Calculated properties

Ba3La7Cr7Ti3O30 (space group P1) by r2SCAN+U → unit cell volume (Z = 1) 603.0 Å³